Computed values

Calculations on W₄Al₃ intermetallic in I4/mmm with r²SCAN yield an ab-plane electron-phonon resistivity at 300 K of 47.62 μΩ·cm, a phonon contribution to the c-axis resistivity at 300 K of 199.0 μΩ·cm, an EPC constant λ of 1.537 and an electron mean free path λ (300 K) of 8.785 nm.

Calculations on C12H8N2O6S in Pmn21 with r²SCAN+rVV10 yield an energy above hull (E_hull) of 472 meV/atom, a cohesion energy of 5.01 eV/atom and a ρ_calc of 1.70 g/cm^3.

Calculations on the barium tungsten oxide Ba₃WO₆ in P1̄ (300 K) with r²SCAN yield a median free path of the heat carriers of 6.9 nm, a median velocity of the phonons responsible for heat conduction of 2.1 km s⁻¹ and a median lifetime of the phonons responsible for heat conduction of 3.3 ps.

With r²SCAN, we obtain for SrB4O6F2 in P-1 an EFG tensor eigenvalue Vzz for Sr of 3.95 ×10²¹ V/m², a η of the EFG at Sr of 0.84, an unsigned quadrupole coupling constant (QCC) of Sr of 29.1 MHz and a max. NQR freq. (Sr) of 4.57 MHz.

With r²SCAN+rVV10, we obtain for I4/mcm BaTe2(101) on I41/a BaWO4(001) a minimum distance across the interface d_min of 2.69 Å.

With r²SCAN+U, we obtain for the nickel tantalum oxide NiTa₂O₆ in Pbcn an unsigned quadrupole coupling constant (QCC) of Ta of 1224 MHz and a max. NQR freq. (Ta) of 256 MHz.

With r²SCAN, we obtain for Hf₆ZrAl intermetallic in Amm2 an EFG tensor eigenvalue Vzz for Zr of -1.60 ×10²¹ V/m², a η of the EFG at Zr of 0.23, an unsigned quadrupole coupling constant (QCC) of Zr of 6.81 MHz, a max. NQR freq. (Zr) of 2.02 MHz, an EFG tensor eigenvalue Vzz for Al of -0.75 ×10²¹ V/m² and a η of the EFG at Al of 0.17.

Calculations on an Al substitutional on Sn in 1T-SnSe₂ in P3̄m1 with DD-RSH-CAM yield a (-/+) transition level above the valence band of 0.57 eV and a (-/+) transition level below the conduction band of 0.87 eV.

Calculations on Pd5Pb in C2/m with HSE yield an enthalpy of formation of -0.35 eV/atom.

With r²SCAN, we obtain for neutral In on the Al site in vanadium indium aluminum carbide V₄InAlC₂ in P6̄m2 (32-atom host supercell) a DOS near EF (about ±0.4 eV) of 0.601 states/eV per atom.

Calculations on In2O in P21/m with r²SCAN yield an enthalpy of formation of -0.91 eV/atom.

With r²SCAN + SOC, we obtain for ScFe₄Al intermetallic in F4̄3m a spin-only magnetisation of 1.21 T.

Calculations on AcWO4F in C2/m with r²SCAN yield an EFG tensor eigenvalue Vzz for Ac of -20.3 ×10²¹ V/m², a η of the EFG at Ac of 0.13, an EFG tensor eigenvalue Vzz for W of 15.5 ×10²¹ V/m², a η of the EFG at W of 0.36, an EFG tensor eigenvalue Vzz for F of -1.69 ×10²¹ V/m² and a η of the EFG at F of 0.70.

Calculations on a (101) slab of barium magnesium fluoride BaMg₂F₆ in P4/mmm (terminated by a half layer of F over F and MgF, from the bulk band edges) with HSE yield a surface ionisation energy of 9.69 eV.

With HSE, we obtain for the potassium lithium copper fluoride KLi₂CuF₈ in P1̄ a calculated bandgap energy of 1.75 eV.

With HSE06+BSE, we obtain for CsTlTiF6 in P312 (on the lattice of CsTlZrF6) an Eb (lowest direct exciton) of 2.966 eV, a lowest bright exciton energy of 3.238 eV and a refractive index at 589 nm including excitonic effects of 1.692.